[PET-MAD-S 1.6+D3(BJ) (machine-learned potential)] triclinic C16H12N8Se2 (space group P-1), P = 4.5 GPa: volume = 8.7 Å3/atom
[r2SCAN meta-GGA] orthorhombic Ti2NiGe2 (space group Pmn21): volume = 15.4 Å3/atom